Calculated properties

Within PBEsol, ordered Cs$_{1.5}$Rb$_{0.5}$LiP [#6] is found to have a ΔH$_{f}$ of -0.4 eV/atom.

NiSbAs [#10] was studied in r2SCAN, where its ΔH$_{f}$ equals -0.2 eV/atom.

Within vdW-DF3-opt2, YTaGe [#139] (remark: doubtful: it includes the strain energy of another functional's geometry) is found to have a ΔH$_{f}$ of -0.6 eV/atom.

GaCrAsO$_{6}$ [#102] was studied in r²SCAN+U, where its ΔH$_{f}$ equals -1.8 eV/atom.

Within PBEsol, ZnTaF6 [P312] (remark: doubtful: a missing or small moment may come from starting with too little spin, or none) is found to have a ΔH$_{f}$ of -2.7 eV/atom.

Pt$_{2}$NiCuAl$_{6}$ [#156] was studied in r2SCAN, where its ΔH$_{f}$ equals -0.8 eV/atom.

Within vdW-DF2, MnV2O4 [Fd-3m] is found to have a ΔH$_{f}$ of -2.4 eV/atom.

Ti4Ni15Al [P4/mmm] was studied in r2SCAN, where its ΔH$_{f}$ equals -0.5 eV/atom.

Ti$_{5}$MoRu$_{4}$ [#123] was studied in r2SCAN, where its ΔH$_{f}$ equals -0.7 eV/atom.

CuGaGeSiAs$_{2}$P$_{2}$ [#1] was studied in HSE06, where its ΔH$_{f}$ equals -0.2 eV/atom.

K$_{4}$TlPu$_{3}$Se$_{8}$ [#166] was studied in r²SCAN+rVV10, where its ΔH$_{f}$ equals -1.6 eV/atom.

Ga4TeS3 [C2/m] (P1 order with 44% unlike pairs) was studied in SevenNet-0+D3(BJ) (machine-learned potential), where its ΔH$_{f}$ equals -0.6 eV/atom.